TaO(AsO₄) (space group P4/n) by r2SCAN => S_vib at 50 K 8.4 J/(mol K), S_vib at 100 K 31.5 J/(mol K), S_vib at 200 K 83.3 J/(mol K), S_vib at 298 K 128.1 J/(mol K), S_vib at 600 K 227.5 J/(mol K), S_vib at 1000 K 310.8 J/(mol K)
BaSr2RhO5 (space group Immm) by r2SCAN => constant-volume heat capacity at 50 K 39.6 J/(mol K), constant-volume heat capacity at 100 K 95.4 J/(mol K), constant-volume heat capacity at 200 K 161.1 J/(mol K), constant-volume heat capacity at 298 K 189.0 J/(mol K), constant-volume heat capacity at 600 K 214.2 J/(mol K), constant-volume heat capacity at 1000 K 220.5 J/(mol K)